| Formula | Symmetry | Method | Result |
|---|---|---|---|
| CdHg4S5 | I-4, #82 | PET-OMAD-S (machine-learned potential) | G_H 14.69 GPa; Hill Young's modulus E_H 40.69 GPa; c11 74.54 GPa; c12 48.43 GPa; c13 54.05 GPa; c33 68.82 GPa |
| I4K2Pb | C2/m, #12 | MACE-MPA-0 (machine-learned potential) | G_H 5.61 GPa; Hill Young's modulus E_H 14.49 GPa; VRH Poisson's ratio 0.292; longitudinal sound speed in the polycrystalline material 2.163 km/s; polycrystalline transverse sound velocity 1.172 km/s; Debye temperature Θ_D from the average sound velocity 108.6 K |
| Ca5OSe4 | I-4m2 | MACE-MPA-0+D3(BJ) (machine-learned potential) | G_H 7.00 GPa; Hill Young's modulus E_H 19.86 GPa; c11 67.53 GPa; c12 40.11 GPa; c13 29.97 GPa; c33 44.89 GPa |
| CaLaRh4Ge4 | P4/mmm | MACE-MPA-0 (machine-learned potential) | G_H 45.39 GPa; Hill Young's modulus E_H 116.4 GPa; c11 150.7 GPa; c12 59.28 GPa; c13 66.75 GPa; c33 118.9 GPa |
| BaO3V | P2_1/m, #11 | MACE-MPA-0 (machine-learned potential) | G_H 24.24 GPa; Hill Young's modulus E_H 63.51 GPa; VRH Poisson's ratio 0.310; longitudinal sound speed in the polycrystalline material 4.511 km/s; polycrystalline transverse sound velocity 2.368 km/s; Debye temperature Θ_D from the average sound velocity 300.0 K |
| ZnCN2 | P63/mmc | r²SCAN | G_H 30.37 GPa; Hill Young's modulus E_H 84.28 GPa; c11 159.9 GPa; c12 73.34 GPa; c13 83.77 GPa |
| CoIrScSn | F-43m, #216 | PET-OMat-S (machine-learned potential) | G_H 65.35 GPa; Hill Young's modulus E_H 171.4 GPa; c11 208.4 GPa; c12 123.6 GPa; c44 87.37 GPa; VRH Poisson's ratio 0.312 |
| OSe3Sr4 | R-3m, #166 | SevenNet-l3i5 (machine-learned potential) | G_H 19.87 GPa; Hill Young's modulus E_H 52.20 GPa; c11 65.61 GPa; c12 42.45 GPa; c13 32.12 GPa; c33 75.25 GPa |
| Mo2RuTi | Immm, #71 | PET-MAD-S 1.6 (machine-learned potential) | G_H 72.90 GPa; Hill Young's modulus E_H 191.7 GPa; VRH Poisson's ratio 0.315; longitudinal sound speed in the polycrystalline material 5.387 km/s; polycrystalline transverse sound velocity 2.801 km/s; Debye temperature Θ_D from the average sound velocity 376.5 K |
| HfO6Sc2Sr | R3, #146 | MACE-MPA-0 (machine-learned potential) | G_H 65.34 GPa; Hill Young's modulus E_H 168.9 GPa; c11 255.3 GPa; c12 115.5 GPa; c13 76.83 GPa; c33 193.4 GPa |
| O4SiTi | Cmmm, #65 | PET-OMAD-S (machine-learned potential) | G_H 145.1 GPa; Hill Young's modulus E_H 363.9 GPa; VRH Poisson's ratio 0.254; longitudinal sound speed in the polycrystalline material 10.16 km/s; polycrystalline transverse sound velocity 5.834 km/s; Debye temperature Θ_D from the average sound velocity 924.5 K |
| Fe4GaInY4 | C2/m, #12 | PET-OMat-S (machine-learned potential) | G_H 34.41 GPa; Hill Young's modulus E_H 89.86 GPa; frequency of the highest optical mode at Γ in the computed cell 340.7 cm^-1; enthalpy of mixing ΔH_mix from the Cmmm end members Y2Fe2In and Y2Fe2Ga 6.903 meV per atom; VRH Poisson's ratio 0.306; longitudinal sound speed in the polycrystalline material 4.438 km/s |
| GaVZn2 | P4/mmm, #123 | PET-OMat-S (machine-learned potential) | G_H 64.82 GPa; Hill Young's modulus E_H 163.2 GPa; c11 190.1 GPa; c12 90.70 GPa; c13 70.86 GPa; c33 173.1 GPa |
| MgNi5 | Cmmm, #65 | EAM (force field) | G_H 30.68 GPa; Hill Young's modulus E_H 84.83 GPa; VRH Poisson's ratio 0.382; longitudinal sound speed in the polycrystalline material 4.920 km/s; polycrystalline transverse sound velocity 2.147 km/s; Debye temperature Θ_D from the average sound velocity 305.4 K |
| AgInMgNi | P-42m, #111 | MACE-MPA-0 (machine-learned potential) | G_H 26.64 GPa; Hill Young's modulus E_H 72.26 GPa; c11 100.5 GPa; c12 76.50 GPa; c13 77.84 GPa; c33 91.39 GPa |
| AsBeK4P | R3m, #160 | PET-OMAD-S (machine-learned potential) | G_H 6.50 GPa; Hill Young's modulus E_H 17.29 GPa; c11 30.28 GPa; c12 11.44 GPa; c13 6.85 GPa; c33 42.92 GPa |
| MgNa2SnTe4 | P2/m, #10 | PET-OMAD-S (machine-learned potential) | G_H 13.96 GPa; Hill Young's modulus E_H 36.42 GPa; VRH Poisson's ratio 0.304; longitudinal sound speed in the polycrystalline material 3.146 km/s; polycrystalline transverse sound velocity 1.668 km/s; Debye temperature Θ_D from the average sound velocity 180.8 K |
| Na2SbTe4Y | P2/m, #10 | PET-OMat-S (machine-learned potential) | G_H 16.05 GPa; Hill Young's modulus E_H 40.41 GPa; VRH Poisson's ratio 0.259; longitudinal sound speed in the polycrystalline material 3.165 km/s; polycrystalline transverse sound velocity 1.806 km/s; Debye temperature Θ_D from the average sound velocity 187.5 K |
| GeSSnTe | P2_1/m, #11 | PET-OMAD-S (machine-learned potential) | G_H 25.53 GPa; Hill Young's modulus E_H 63.86 GPa; VRH Poisson's ratio 0.251; longitudinal sound speed in the polycrystalline material 3.618 km/s; polycrystalline transverse sound velocity 2.086 km/s; Debye temperature Θ_D from the average sound velocity 236.3 K |
| BaGe2LaRh2 | P4mm, #99 | PET-OMAD-S (machine-learned potential) | G_H 25.98 GPa; Hill Young's modulus E_H 67.94 GPa; c11 114.8 GPa; c12 38.40 GPa; c13 40.67 GPa; c33 72.10 GPa |
| CCdN2 | R-3m, #166 | PBEsol | G_H 24.29 GPa; Hill Young's modulus E_H 67.32 GPa; frequency of the highest optical mode at Γ in the computed cell 2042 cm^-1; VRH Poisson's ratio 0.386; longitudinal sound speed in the polycrystalline material 5.202 km/s; polycrystalline transverse sound velocity 2.243 km/s |
| Ag2CdSe2SnTe2 | Aem2, #39 | PET-OMat-S (machine-learned potential) | G_H 10.86 GPa; Hill Young's modulus E_H 29.70 GPa; frequency of the highest optical mode at Γ in the computed cell 186.0 cm^-1; configurational energy (Fmm2 ordering taken as zero) 52.36 meV per atom; VRH Poisson's ratio 0.367; longitudinal sound speed in the polycrystalline material 3.051 km/s |
| C4GePb4Sn | I-4, #82 | PET-OMAD-S (machine-learned potential) | G_H 39.72 GPa; Hill Young's modulus E_H 102.6 GPa; c11 130.2 GPa; c12 50.63 GPa; c13 63.17 GPa; c33 122.1 GPa |
| KLaRbS2Te2Y | P2/m, #10 | MACE-MPA-0 (machine-learned potential) | G_H 18.01 GPa; Hill Young's modulus E_H 44.57 GPa; frequency of the highest optical mode at Γ in the computed cell 214.1 cm^-1; VRH Poisson's ratio 0.237; longitudinal sound speed in the polycrystalline material 3.604 km/s; polycrystalline transverse sound velocity 2.115 km/s |
| Al3As5In4Sb2 | R3m, #160 | PET-MAD-S 1.6 (machine-learned potential) | G_H 26.84 GPa; Hill Young's modulus E_H 69.46 GPa; c11 95.27 GPa; c12 38.36 GPa; c13 32.59 GPa; c33 108.5 GPa |
| PdAgSn6 | P-1 | PET-OMat-S (machine-learned potential) | G_H 13.71 GPa; Hill Young's modulus E_H 37.97 GPa; VRH Poisson's ratio 0.385; longitudinal sound speed in the polycrystalline material 3.111 km/s; polycrystalline transverse sound velocity 1.347 km/s; Debye temperature Θ_D from the average sound velocity 154.0 K |
| As4HgMgSn2 | I-4, #82 | PET-OMat-S (machine-learned potential) | G_H 21.25 GPa; Hill Young's modulus E_H 55.02 GPa; c11 62.67 GPa; c12 36.00 GPa; c13 35.61 GPa; c33 61.94 GPa |
| GeO8Sc4 | C2/m, #12 | PBEsol | G_H 55.73 GPa; Hill Young's modulus E_H 146.5 GPa; VRH Poisson's ratio 0.314; longitudinal sound speed in the polycrystalline material 7.081 km/s; polycrystalline transverse sound velocity 3.684 km/s |
| Ba2Hf3O9Sr | P4/mmm, #123 | SevenNet-0 (machine-learned potential) | G_H 96.85 GPa; Hill Young's modulus E_H 242.7 GPa; VRH Poisson's ratio 0.253; longitudinal sound speed in the polycrystalline material 6.095 km/s; polycrystalline transverse sound velocity 3.504 km/s; Debye temperature Θ_D from the average sound velocity 473.8 K |
| FLiPbSe | P4/nmm, #129 | PET-MAD-S 1.6 (machine-learned potential) | G_H 20.06 GPa; Hill Young's modulus E_H 52.87 GPa; c11 91.55 GPa; c12 28.03 GPa; c13 33.96 GPa; c33 64.83 GPa |
| InGeSb2 | R-3m | PET-OMat-S (machine-learned potential) | G_H 13.76 GPa; Hill Young's modulus E_H 37.80 GPa; c11 73.82 GPa; c12 37.98 GPa; c13 38.69 GPa; c33 70.84 GPa |
| CuIr3Y2 | R-3m, #166 | MACE-MPA-0 (machine-learned potential) | G_H 53.91 GPa; Hill Young's modulus E_H 145.9 GPa; c11 269.2 GPa; c12 150.3 GPa; c13 107.4 GPa; c33 233.2 GPa |